With r2SCAN, we obtain for the (0001) surface of rhombohedral K2LiAlF6 (R-3m) (ending in half a plane of Li over KF3, from the bulk band edges) a CBM depth below vacuum of -2.0 eV.